First-principles data

- columbite nickel(II) niobate: r²SCAN+U volume of the unit cell (36 atoms) 403.2 Å³
- monoclinic Br$_5$K$_2$Na$_3$ (C2/m): PBEsol volume of the unit cell 604.5 Å³, number of atoms in the cell 20
- Zr2NH (P3m1): r2SCAN volume of the unit cell (Z = 1) 50.12 Å³
- rhombohedral MgPb$_3$Se$_2$Te$_2$ (R3m): PET-OMat-S (machine-learned potential) volume of the unit cell (hexagonal axes) 730.2 Å³, number of formula units Z 3, volume per atom 30.43 Å³
- orthorhombic C$_3$Co$_2$LiLu$_3$ (Cccm): r2SCAN volume of the unit cell (36 atoms) 524.9 Å³
- CrB-type yttrium monosilicide: PBE volume of the unit cell 173.6 Å³, number of atoms in the cell 8
- orthorhombic RhRu$_{11}$ (Amm2): PET-OMat-S (machine-learned potential) volume of the unit cell 330.8 Å³, number of formula units Z 2
- chromatite (calcium chromate(VI)): r²SCAN+rVV10 volume of the unit cell 322.3 Å³, number of atoms in the cell 24, volume per atom 13.43 Å³
- monoclinic MgO$_8$Zn$_7$ (Cm): rigid-ion Morse (force field) volume of the unit cell 373.8 Å³, number of formula units Z 2
- monoclinic As$_2$PtSi$_2$ (P2$_1$/c): r²SCAN+rVV10 volume of the unit cell (10 atoms) 182.4 Å³
- rhombohedral AsLi$_2$Rb (R3m): WC volume of the unit cell (hexagonal axes) 325.5 Å³, number of atoms in the cell 12
- tetragonal Ag$_2$Pd$_5$Sn$_2$Zn (I4/m): r2SCAN volume of the unit cell 648.0 Å³, number of formula units Z 4
- tetragonal B$_2$MnW$_2$ (P4/mbm): r2SCAN volume of the unit cell 106.1 Å³, number of formula units Z 2
- Mg2Pt3In (Cmmm): r²SCAN+rVV10 volume of the unit cell 191.9 Å³, number of formula units Z 2
- CdBe3Te4 (Pmm2): HSE06 volume of the unit cell 201.2 Å³, number of atoms in the cell 8, volume per atom 25.15 Å³
- rhombohedral Ge$_2$Pb$_3$SSe$_4$ (R3m): PBEsol volume of the unit cell (hexagonal axes) 750.3 Å³, number of formula units Z 3
- HfTiAg (P4/nmm): BLYP volume of the unit cell (6 atoms) 117.7 Å³
- trigonal C$_2$K$_2$Pt (P-3m1): PBEsol volume of the unit cell (5 atoms) 115.7 Å³
- rhombohedral N$_3$P$_2$Y$_5$ (R-3m): PET-OMat-S (machine-learned potential) volume of the unit cell (hexagonal axes) 528.5 Å³, number of formula units Z 3
- tetragonal AgAsSc$_2$Se$_2$ (I-4m2): revTPSS volume of the unit cell (Z = 2) 332.0 Å³, volume per atom 27.67 Å³
- BaVNiAs2 (I-4m2): PBEsol volume of the unit cell (10 atoms) 202.9 Å³, volume per atom 20.29 Å³
- hexagonal Ca$_3$Sr (P6$_3$/mmc): PBE+D3 volume of the unit cell 370.0 Å³, number of formula units Z 2
- cubic K$_2$Se$_3$Sn$_2$ (P2$_1$3): rev-vdW-DF2 volume of the unit cell (Z = 4) 864.9 Å³
- monoclinic Bi$_2$Ir (C2/m): TM volume of the unit cell (Z = 4) 302.3 Å³
- hexagonal CO$_2$ (carbon dioxide) (P6$_2$22): PBEsol volume of the unit cell (9 atoms) 72.50 Å³
- Tl3BiTe4 (I4/mmm): LDA volume of the unit cell (16 atoms) 503.9 Å³, volume per atom 31.49 Å³
- orthorhombic TiAl$_3$ (titanium trialuminide) (Cmmm): optB88-vdW volume of the unit cell (Z = 2) 130.1 Å³
- monoclinic Li$_2$Mn(SO$_4$)$_2$ (lithium manganese sulfate) (P2$_1$/c): HSE06 volume of the unit cell 319.8 Å³, number of formula units Z 2
- Ba2SrSb2AsP3 (Cm): PBEsol volume of the unit cell 494.5 Å³, number of atoms in the cell 18
- Li2FeF4 (C2): r²SCAN+U volume of the unit cell (112 atoms) 1208 Å³
- stishovite (silicon dioxide): rigid-ion Morse (force field) volume of the unit cell (Z = 2) 50.12 Å³
- triclinic MoW$_4$ (P-1): PET-OMat-S (machine-learned potential) volume of the unit cell 80.47 Å³, number of formula units Z 1